formula; space group; method; remark; result
orthorhombic VMn2B3; Cmcm; DFT (r2SCAN); -; "largest atomic moment 2.35 μB; magnetisation 0.92 T; size of the spin polarisation at Fermi level 41 %"
CeScN2; R-3m; DFT (r2SCAN); -; "largest atomic moment 0.45 μB; magnetisation 0.00 T; size of the spin polarisation at Fermi level 0.0 %; lead of parallel spins over the best other order -4.7 meV per magnetic atom"
monoclinic AgRuF7; C2/c; DFT (r2SCAN); -; "largest atomic moment 1.55 μB; magnetisation 0.00 T; lead of parallel spins over the best other order -13 meV per magnetic atom"
RbCrH2O; Cmcm; DFT (r2SCAN); -; "largest atomic moment 2.04 μB; magnetisation 0.00 T; lead of parallel spins over the best other order -211 meV per magnetic atom"
rhombohedral AgPdCrF6; R3; r2SCAN+U+rVV10; -; "largest atomic moment 2.39 μB; magnetisation 0.00 T; lead of parallel spins over the best other order -2 meV per magnetic atom"
monoclinic TcO(SeO3)·H2O; P2_1; DFT (r2SCAN); -; "largest atomic moment 1.20 μB; magnetisation 0.00 T; lead of parallel spins over the best other order -343 meV per magnetic atom"
CaMn3CoB; P6/mmm; DFT (r2SCAN); -; "largest atomic moment 3.07 μB; magnetisation 1.47 T; size of the spin polarisation at Fermi level 13 %; lead of parallel spins over the best other order 60 meV per magnetic atom"
orthorhombic LiCoVO4; Imma; r2SCAN+U; -; "largest atomic moment 2.59 μB; magnetisation 0.00 T; lead of parallel spins over the best other order -4 meV per magnetic atom"
cubic Cs3CeF6; Fm-3m; DFT (r2SCAN); -; "largest atomic moment 0.93 μB; magnetisation 0.04 T; lead of parallel spins over the best other order 0.0 meV per magnetic atom"
tetragonal Fe5Rh9Sn5; I-4; DFT (PBE); -; "largest atomic moment 3.11 μB; magnetisation 0.73 T; size of the spin polarisation at Fermi level 44 %; lead of parallel spins over the best other order 61 meV per magnetic atom"
tetragonal ZrCo4P2; P4_2/mnm; DFT (PBEsol); the magnetic order is undecided; "largest atomic moment 0.22 μB; magnetisation 0.13 T; size of the spin polarisation at Fermi level 8 %; lead of parallel spins over the best other order 1 meV per magnetic atom"
monoclinic CdUF6; P2_1/m; DFT (r2SCAN); -; "largest atomic moment 1.66 μB; magnetisation 0.00 T; lead of parallel spins over the best other order -1 meV per magnetic atom"